When As(Se) in KAuSe (potassium gold selenide) in Cmcm, #63 is calculated with r2SCAN+rVV10 with HSE06 band edges, the full width at half maximum of the emission band at 300 K for hole capture at charge -1 is 0.28 eV.
When a (110)-oriented surface of CrRh2Te4 (chromium rhodium telluride) in C2/m, #12 (11.3 Å thick film) is calculated with PBEsol, the net spin moment is 0.45 μB per atom.
When NbRhPtPd intermetallic in I-4m2, #119 is calculated with SevenNet-0 (machine-learned potential) (remark: without LO-TO splitting), the highest optical phonon frequency at Γ is 163 cm-1.
We ran r2SCAN+rVV10 on W(110) bonded to polar orthorhombic hafnia-structured ZrO2(100) (remark: this method failed a lab check: a work of adhesion's change between two substrates) and found that its work of separation W_sep is 2.20 J/m^2, its Wad (capped at 2γ_metal) is 2.20 J/m^2 and its wetting angle is 116 degrees.
When IrAuF6 (iridium gold fluoride) in R-3, #148 is calculated with BLYP, the net spin moment is 0.25 μB per atom.
When MgHg4Te5 (magnesium mercury telluride) in P3m1, #156 is calculated with r2SCAN+rVV10, the D(EF) is 0.004 per eV per atom.
When Co2Ga2Sn intermetallic in P-3m1, #164 is calculated with r²SCAN, the intensity reflection coefficient at 450 nm is 40 %, the intensity reflection coefficient at 550 nm is 42 %, the intensity reflection coefficient at 633 nm is 44 % and the intensity reflection coefficient at 650 nm is 44 %.
We ran r²SCAN on Sr6(BP4O16)(PO4) in I-4c2 (at 300 K) and found that its cutoff frequency for 50% of the phonon heat transport is 46 cm-1 and its cutoff frequency for 90% of the phonon heat transport is 390 cm-1.
We ran r2SCAN+rVV10 on Cs2Sc2USe6 (cesium scandium uranium selenide) in C2/m, #12 and found that its average Bader volume of Cs is 37.7 Å3, its average Bader volume of Sc is 10.9 Å3, its average Bader volume of U is 20.6 Å3 and its average Bader volume of Se is 36.6 Å3.
When BaCaAl4O8 (barium calcium aluminum oxide) in P-31m, #162 is calculated with r²SCAN, the K0 is 113 GPa.
We ran r²SCAN on Al2 Ge1 S1(110) surface in I-42d, #122 (terminated by Al2 Ge1 S1 over Al2 Ge1 S1, from the bulk band edges) and found that its surface ionization potential (IP) is 5.33 eV.
We ran HSE06 on LiCrSnF6 (lithium chromium tin fluoride) in P312, #149 and found that its max. abs. magnetic moment per Cr atom (within atomic spheres) is 2.44 Bohr magnetons.
We ran r2SCAN+rVV10 on W4SeTe7 in Pm (+0.8% uniaxial strain along [100]) and found that its longest Te–neighbour distance in the first coordination sphere is 2.748 Å and its average transverse strain is -0.172 %.
When RbH3Te in Pnnm is calculated with r²SCAN, the DOS effective mass md* of the conduction band is 1.9 m_0, the NC (300 K) is 6.8e+19 cm^-3, the splitting between the lowest and second-lowest conduction bands is 0.00 eV, the hole mass is 1.2 m_0, the hole density-of-states effective mass is 1.5 m_0 and the NV (300 K) is 4.4e+19 cm^-3.
We ran r2SCAN+rVV10 shifted to the HSE06 gap on C8H16Cl5NbO2 in P-1, #2 and found that its long-wavelength index of refraction is 1.81, its high-frequency dielectric constant ε∞ is 3.29, its RI at 589 nm is 1.88, its static electronic birefringence is 0.144, its birefringence at 589 nm is 0.177 and its V-number is 16.
We ran r²SCAN on tristrontium tungstate in C2/m, #12 and found that its hole effective mass (harmonic mean over directions) is 2.541 m_0 and its Γ-point frequency of the computational cell's topmost phonon branch is 810.1 cm-1.